DFT results

According to r2SCAN, MgTi36InSi16N18 (Pm, No. 6) has a unit cell volume of 895.0 Å³ and a number of atoms in the cell of 72.
According to r²SCAN+rVV10, C10H16Cu2I2NP (P-1) has a unit cell volume (64 atoms) of 732.8 Å³ and a volume per atom of 11.45 Å³.
At the HSE06 level, In3GaO6 (R-3, No. 148) shows a volume of the conventional unit cell (hexagonal axes) of 729.0 Å³ and a number of atoms in the cell of 60.
At the r2SCAN level, Ca5Sb2As6 (C2/m) shows a unit cell volume of 704.1 Å³, a number of formula units Z of 2 and a volume per atom of 27.08 Å³.
According to PBEsol, Pt2ZnAg (P4/mmm, No. 123) has a volume of the unit cell of 59.74 Å³ and a number of atoms in the cell of 4.
At the optB88-vdW level, AuCl3 (P21/c, No. 14) shows a volume of the conventional unit cell of 420.5 Å³ and a number of formula units Z of 4.
According to r2SCAN, Au2AsP2 (C2/m, No. 12) has a unit cell volume (20 atoms) of 401.6 Å³ and a volume per atom of 20.08 Å³.
According to r2SCAN, Ba3P2O2S6 (P-3m1) has a unit cell volume of 321.9 Å³ and a number of formula units Z of 1.
According to PBE, La2Fe3AlSi (P21/c) has a unit cell volume (Z = 4) of 567.3 Å³ and a volume per atom of 20.26 Å³.
According to r2SCAN, Cs5F4Cl (C2/m, No. 12) has a volume of the conventional unit cell of 599.8 Å³ and a number of atoms in the cell of 20.
At the PET-OMAD-S (machine-learned potential) level, Hf3ZrO8 (P-4m2) shows a cell volume of 131.1 Å³ and a number of formula units Z of 1.
According to r²SCAN+rVV10, C26H18N6PtS4 (P-1) has a unit cell volume of 624.8 Å³ and a number of atoms in the cell of 55.
At the r2SCAN level, Nb3Mn3BeSiP (P-6, No. 174) shows a cell volume V of 124.3 Å³, a number of formula units Z of 1 and a volume per atom of 13.81 Å³.
According to r²SCAN+rVV10, Rb4BaI6 (R-3c, No. 167) has a unit-cell volume (hexagonal axes) of 3160 Å³ and a number of atoms in the cell of 66.
At the r2SCAN level, Cs2CaI2Cl2 (I4/mmm, No. 139) shows a unit-cell volume (14 atoms) of 657.7 Å³.
According to r2SCAN, Sc3CoIr2Sn3 (P-62m, No. 189) has a cell volume (Z = 1) of 162.5 Å³.
At the rigid-ion Morse (force field) level, Sn2GeSiO8 (Pm, No. 6) shows a unit cell volume (12 atoms) of 124.5 Å³.
At the SOGGA level, TiAu2 (I4/mmm, No. 139) shows a unit cell volume of 97.39 Å³, a number of atoms in the cell of 6 and a volume per atom of 16.23 Å³.
At the rev-vdW-DF2 level, GeBi4Te7 (P-3m1, No. 164) shows a unit-cell volume of 399.6 Å³ and a number of atoms in the cell of 12.
According to PBE, Ta2O5 (Pmmn) has a volume of the unit cell of 198.0 Å³, a number of formula units Z of 2 and a volume per atom of 14.14 Å³.
At the HISS level, Ag6ZnGa (P4/mmm, No. 123) shows a cell volume of 136.5 Å³, a number of atoms in the cell of 8 and a volume per atom of 17.06 Å³.
According to HSE06, Ca2HfTiO6 (P4/mcc) has a cell volume V (20 atoms) of 240.0 Å³.
According to LDA, Sc2GaAlN4 (R3m) has a conventional cell volume (hexagonal axes) of 235.0 Å³, a number of atoms in the cell of 24 and a volume per atom of 9.792 Å³.
At the PBEsol level, ReFeGe (P63/mmc, No. 194) shows a unit cell volume (6 atoms) of 77.56 Å³.